First-principles data

Compound; Symmetry; Case; Method; Remark; Result
AlZr₆N₄; Cmcm; -; r2SCAN+rVV10, from the optical spectrum; -; plasma energy of the free electrons 3.04 eV
CaMgS₂; Cmcm; -; HSE06+BSE; -; "binding energy of the lowest direct exciton 0.446 eV; refractive index at 589 nm with excitons 2.316"
HfNi₅; Cmmm; -; MACE-MPA-0 (machine-learned potential); -; energy of formation -0.31 eV/atom
La₃FeAlS₇; P6₃; at 300 K; r²SCAN; -; "frequency below which heat is carried (50%) 33 cm-1; frequency below which heat is carried (90%) 114 cm-1"
C₁₃H₅F₅O₂; P2₁; -; r2SCAN+rVV10; -; "elastic constant (C11) 24.6 GPa; elastic constant (C12) 9.4 GPa; elastic constant (C13) 7.6 GPa; elastic constant (C22) 17.7 GPa; elastic constant (C23) 12.4 GPa; elastic constant (C33) 17.1 GPa"
La5CuTi2O7S5; Pnma; -; r²SCAN; -; distance to the next valence band 0.00 eV
Hf₃Ti₂Sn₃; P6₃/mcm; -; r²SCAN; -; "field gradient Vzz (Hf) -8.04 ×10²¹ V/m²; field gradient's asymmetry (Hf) 0.95; quadrupole coupling size (Hf) 655 MHz; highest NQR line (Hf) 127 MHz; field gradient Vzz (Ti) -2.65 ×10²¹ V/m²; field gradient's asymmetry (Ti) 0.00"
ScZr₁₂Zn₃; P4/mmm; -; r²SCAN; -; "colour CIELAB (L*) 81; colour CIELAB (a*) 3; colour CIELAB (b*) 2; colour CIELAB (C*) 3"
film of rhombohedral copper aluminum oxide (011̄2) on aluminum arsenide (110); -; -; r2SCAN+rVV10; -; "work of separation 0.68 J/m²; shortest distance across 1.80 Å; interface dipole -0.72 eV"
CdGaAlS₄; I4̄; -; r²SCAN; -; "field gradient Vzz (Cd) 4.33 ×10²¹ V/m²; field gradient's asymmetry (Cd) 0.00; field gradient Vzz (Ga) -0.71 ×10²¹ V/m²; field gradient's asymmetry (Ga) 0.00; quadrupole coupling size (Ga) 2.94 MHz; highest NQR line (Ga) 1.47 MHz"
BaZnAm₂O₅; I4/mcm; -; r²SCAN; -; "electron density of states mass 1.9 m_e; effective density of conduction states at 300 K 6.8e+19 per cm³; distance to the next conduction band of its spin 0.01 eV; distance to the conduction bottom of the other spin 2.40 eV; hole mass 2.2 m_e; hole density of states mass 2.2 m_e"
RhC₆N₆H₃; P3̄1m; -; GGA-PBEsol; without LO-TO splitting; top optical phonon 2312 cm-1